Formula	Symmetry	Theory	Result
rhombohedral Mg2Pb3SSe4	R3m, rhombohedral	HSE06	conventional cell volume (hexagonal axes, 30 atoms) 977.4 Å³
tetragonal AgZn2GaS4 (silver zinc gallium sulfide)	I-4, tetragonal	r2SCAN+rVV10	conventional cell volume (16 atoms) 323.8 Å³
Li8Hg3S7	C2/m	r2SCAN	conventional cell volume 686.2 Å³; number of formula units Z 2
rhombohedral TlBe2F5 (thallium beryllium fluoride)	R3, rhombohedral	r2SCAN+rVV10	conventional cell volume (hexagonal axes, Z = 3) 339.4 Å³
orthorhombic SnWO5 (tin tungsten oxide)	Amm2, orthorhombic	MACE-MPA-0 (machine-learned potential)	conventional cell volume (Z = 2) 202.9 Å³
Mg2ZnCl6	C2/m	MACE-MPA-0+D3(BJ) (machine-learned potential)	conventional cell volume (Z = 2) 389.1 Å³
fluorite O2Ti	Fm-3m, cubic	PET-MAD-S 1.6 (machine-learned potential)	conventional cell volume (12 atoms) 110.5 Å³
tetragonal BeO4S	I-4, tetragonal	revPBE	conventional cell volume 154.0 Å³; number of atoms in the cell 12
hexagonal HgS (mercury sulfide)	P63mc, hexagonal	r2SCAN	conventional cell volume 209.3 Å³; number of formula units Z 4
tetragonal ZrSn3O8 (zirconium tin oxide)	P-4m2, tetragonal	rigid-ion Morse (force field)	conventional cell volume 162.2 Å³; number of formula units Z 1
tetragonal Ag-Hf-Ti compound AgHf2Ti	P4/mmm, tetragonal	HISS	conventional cell volume (4 atoms) 79.39 Å³; volume per atom 19.85 Å³
rhombohedral Sr3MgPtO6 (strontium magnesium platinum oxide)	R-3c, rhombohedral	PET-MAD-S 1.6 (machine-learned potential)	conventional cell volume (hexagonal axes) 894.2 Å³; number of formula units Z 6
cubic K2AgInCl6 (potassium silver indium chloride)	Fm-3m, cubic	LDA	conventional cell volume (40 atoms) 1047 Å³; volume per atom 26.17 Å³
trigonal PTe2Y3	P-3m1, trigonal	r2SCAN	conventional cell volume (Z = 1) 162.5 Å³; volume per atom 27.08 Å³
monoclinic BaCl3O3Re	P21, monoclinic	r2SCAN+rVV10	conventional cell volume 349.0 Å³; number of atoms in the cell 16
tetragonal LaCo4Ge2 (lanthanum cobalt germanide)	P42/mnm, tetragonal	r2SCAN	conventional cell volume 215.0 Å³; number of atoms in the cell 14; volume per atom 15.36 Å³
monoclinic NaCaBiO3 (sodium calcium bismuth oxide)	C2/c, monoclinic	r2SCAN	conventional cell volume 343.9 Å³; number of formula units Z 4
monoclinic Pt6NiB3 (platinum nickel boride)	Cm, monoclinic	PBE	conventional cell volume 503.2 Å³; number of atoms in the cell 40
tetragonal Mg-Au-In compound Mg3Au2In	P4/mmm, tetragonal	MACE-MPA-0 (machine-learned potential)	conventional cell volume 118.4 Å³; number of formula units Z 1; volume per atom 19.73 Å³
monoclinic MgHf5N6 (magnesium hafnium nitride)	C2/m, monoclinic	r2SCAN	conventional cell volume (24 atoms) 272.6 Å³
orthorhombic Nb-Mo compound NbMo3	Immm, orthorhombic	r2SCAN	conventional cell volume (Z = 2) 129.4 Å³
AlN (aluminum nitride)	-	PBEsol	conventional cell volume 41.84 Å³; number of formula units Z 2
rhombohedral Ti2Fe3OsSi2 (titanium iron osmium silicide)	R3m, rhombohedral	r2SCAN	conventional cell volume (hexagonal axes) 285.8 Å³; number of atoms in the cell 24
sinoite (N2OSi2)	-	LAK	conventional cell volume 237.9 Å³; number of formula units Z 4; volume per atom 11.90 Å³
monoclinic Bi3InTa4O16 (bismuth indium tantalum oxide)	P2, monoclinic	HSE06	conventional cell volume (Z = 1) 324.2 Å³
orthorhombic Ca-Ni-In compound CaNiIn4	Cmcm, orthorhombic	r2SCAN	conventional cell volume (Z = 4) 537.1 Å³
cubic Sc2Ni6B (scandium nickel boride)	Fm-3m, cubic	PBEsol	conventional cell volume (Z = 4) 419.0 Å³
trigonal BiSb2Te3	P-3m1, trigonal	r2SCAN+rVV10	conventional cell volume (Z = 2) 399.2 Å³; volume per atom 33.27 Å³
rhombohedral ordered AlTe0.5Se0.5	R3m, rhombohedral	PBE+D3(BJ)	conventional cell volume (hexagonal axes, 12 atoms) 328.5 Å³
C6Br6	P21/c	r2SCAN+D3(BJ)	conventional cell volume 521.7 Å³; number of formula units Z 2
hexagonal MgCuP (magnesium copper phosphide)	P-62m, hexagonal	r2SCAN	conventional cell volume (Z = 3) 131.2 Å³
tetragonal Cd4S2SeTe	I-42m, tetragonal	r2SCAN+rVV10	conventional cell volume 449.0 Å³; number of formula units Z 2; volume per atom 28.06 Å³